Q: What does the RPA on formation and cohesion (on r²SCAN's orbitals) give for B2 GaCo (remark: from ferromagnetic hcp Co)?
A: The compound formation energy from RPA total energies is -0.262 eV per atom.
Experiment gives it a formation enthalpy of -71 kJ/mol (B2).